Calculations on monoclinic Hf₂RhIrBi₂ in Pm with r²SCAN yield a ΔE(VB1–VB2) of 0.00 eV.

Calculations on tetragonal Cs₂V₅O₁₃ in I4mm with HSE yield a calculated electronic band gap of 2.5 eV.

With r2SCAN+U, we obtain for a (101̄)-oriented surface of monoclinic SrMo₃O₆(PO₄)₂ in P2₁/m (terminated by O over MoO₃, from the bulk band edges) a surface electron affinity (EA) of 4.0 eV.

Calculations on Mg3Hf2ZrO9 in Cmmm with GGA-PBEsol yield a mean atomic volume of 14 Å³ per atom.

With HSE, we obtain for rhombohedral Ag₃AuO₂ in R3̄m a mean atomic volume of 18 Å³ per atom.

Calculations on rhombohedral CaPu(BO₃)₂ in R3̄ with r²SCAN yield a magnetization of 0.38 T.

Calculations on tetragonal La₅Cu₂Sn in I4/mcm with r²SCAN yield a calculated SOC-corrected band gap of 0.00 eV.

Calculations on triclinic Cd₂Cr₃O₈ in P1̄ with r2SCAN+U shifted to the HSE06 gap yield a calculated onset–gap separation (E_onset − E_gap) of 0.07 eV, an energy at which direct absorption first reaches 10 per micrometre of 2.19 eV and an ideal solar conversion efficiency of a 0.5 micron thick PV cell without phonon-assisted absorption of 21.2 %.

With HSE, we obtain for orthorhombic LiTl₂SrBr₅ in Cmc2₁ a calculated electronic band gap of 3.8 eV.

Calculations on Pb substituting for In (site 3 of 3) in In6AlPSb6 in P1 (1 in 12) with PET-OMat-S (machine-learned potential) yield a substitution energy E_sub of 0.7 eV.

Calculations on Fm-3m TiN(100) on Ia-3 AgSbF6(100) with r2SCAN+rVV10 yield a smallest cross-interface atomic separation of 1.84 Å and an interface dipole (ID) of -2.20 eV.

Calculations on α-NaCuPO₄ with r²SCAN yield a vibrational free energy at 50 K of 80 meV per atom, a vibrational free energy at 100 K of 78 meV per atom, a vibrational free energy at 200 K of 69 meV per atom, a vibrational free energy at 298 K of 53 meV per atom, a vibrational free energy at 600 K of -30 meV per atom and a vibrational free energy at 1000 K of -193 meV per atom.

Calculations on electrons in La2GaAlO6 in C2/m with r2SCAN+SOC yield a Seebeck coefficient (1e+18 cm⁻³ doping, 300 K) of -451 uV/K, a Seebeck coefficient (1e+19 cm⁻³ doping, 300 K) of -258 uV/K, a Seebeck coefficient (1e+20 cm⁻³ doping, 300 K) of -96 uV/K and a Seebeck coefficient (1e+21 cm⁻³ doping, 300 K) of -21 uV/K.

Calculations on hexagonal BaCu₂Si in P6₃/mmc with r²SCAN yield an E_form of -0.3 eV per atom.

With r2SCAN+SOC, we obtain for cubic Na₆CrH₈ in Fm3̄m a spin-only saturation magnetization μ₀M_s of 0.23 T.

Calculations on interstitial O in Ba3(PO4)2 in R-3m with r2SCAN with HSE06 band edges yield a zero-phonon transition energy for electron capture by the q = 0 defect of 3.76 eV and a classical NMP barrier (e⁻ capture, initial charge state 0) of 0.00 eV.

With GGA-PBEsol, we obtain for monoclinic K₃MgZnBiO₆ in C2 a lowest Γ-point phonon frequency excluding acoustic modes (imaginary reported as negative) of 103.1 cm⁻¹.

Calculations on a (100)-oriented surface of tetragonal InAl₂BiSb₂ in P4̄m2 with r2SCAN+rVV10 yield a surface energy per unit area of 0.6 J/m^2.

Calculations on tetragonal In₂CS in I4̄2d with TASK yield a calculated electronic band gap of 1.6 eV.

Calculations on chalcopyrite-type ZnSnSb₂ with vdW-DF-C09 yield a lowest Γ-point phonon frequency excluding acoustic modes (imaginary reported as negative) of 46.67 cm⁻¹.

Calculations on a (001)-oriented surface of monoclinic ZrF₄ in P2₁/c (11.5 Å thin film) with sX-LDA yield a surface electron affinity (EA) of 5.3 eV.

With r²SCAN, we obtain for orthorhombic CaPdAu in Imma an interband contribution to ε2 at 3 eV of 7.4 and an interband contribution to ε2 at 5 eV of 4.2.

With r2SCAN shifted to the HSE06 gap, we obtain for heidornite (Na₂Ca₃B₅O₈(SO₄)₂(OH)₂Cl) a long-wavelength refractive index of 1.61, a high-frequency relative permittivity of 2.58, a refractive index at a wavelength of 589 nm of 1.62, a birefringence in the long-wavelength limit of 0.020, a double refraction for 589 nm light of 0.021 and an Abbe no. of 79.

Calculations on LiInMo3O8 in P3m1 (at 600 K) with r2SCAN+U yield a lattice contribution to the thermal conductivity parallel to a of 8.6 W/mK, a κph ∥ b of 8.6 W/mK and a lattice thermal conductivity along the c axis of 4.7 W/mK.

Calculations on Li on Hg's site in MgHg2S3 in Imm2 with HSE yield an ε(-/+) − Ev of 0.20 eV and an Ec − ε(-/+) of 1.34 eV.

With r²SCAN, we obtain for cubic ZrCo₄Ni in F4̄3m a dNN(Co–Co) of 2.36 Å, a NN Co–Ni separation of 2.78 Å and a NN Zr–Co separation of 2.78 Å.

Calculations on tetragonal Cs₂PtBr₄ in P4/mmm with r2SCAN+rVV10 shifted to the HSE06 gap yield an energy at which direct absorption first reaches 1 per micrometre of 4.33 eV, a calculated onset–gap separation (E_onset − E_gap) of 1.27 eV, an energy at which direct absorption first reaches 10 per micrometre of 4.73 eV, a direct absorption coefficient at 589 nm of 0.00 per μm and an ideal solar conversion efficiency of a 0.5 micron thick PV cell without phonon-assisted absorption of 0.2 %.

With r²SCAN, we obtain for triclinic NaGdCd₁₀O₈S₄ in P1 a K0 of 76 GPa.

With GGA-PBEsol, we obtain for rhombohedral SbNiF₆ in R3̄ a refractive index at a wavelength of 589 nm of 1.030, a k at 589 nm of 1.788, a refractive index at a wavelength of 193 nm of 1.484 and a k at 193 nm of 0.541.

With GGA-PBEsol, we obtain for orthorhombic SrAl₂GaGe in Imm2 a longitudinal sound speed in the polycrystalline material of 4.623 km s⁻¹, a polycrystalline transverse sound velocity of 2.495 km s⁻¹ and a Debye temperature ΘD from the average sound velocity of 298.4 K.

Calculations on Cs2HfI4Br2 in C2/m with r2SCAN+rVV10 yield an energy relative to competing phases of 5 meV per atom.

Calculations on rhombohedral ZnSiF₆ in R3̄ with r²SCAN yield an effective mass of electrons in the (001) plane of 0.60 m_0 and an electron effective mass me* along the c direction of 0.55 m_0.